Calculated properties

crystal & symmetry & system & theory & result \\
\hline
CBrN & P4/nmm & at p = 1 GPa & HSE06+BSE & exciton binding energy (lowest direct state) 2.389 eV; energy of the first bright exciton 4.442 eV; 589 nm refractive index with excitonic contributions included 1.820 \\
Ti2Ni2Cu2InGa & P-4m2 & - & r²SCAN & compression modulus 158 GPa \\
Cu2AuZn & P4/mmm & - & r²SCAN & unscreened Drude plasma energy 8.48 eV; lowest unscreened intraband plasma energy over electric-field directions 8.15 eV; −ε1/ε2 at 633 nm 2.3; fraction of incident sunlight absorbed by an opaque specimen 20 %; VLT (10 nm film) 44 %; hyperbolic spectral bandwidth Δ(ħω) 0.00 eV \\
AlBN2 & P3m1 & at p = 5 GPa & HLE17 & calculated bandgap 5.38 eV \\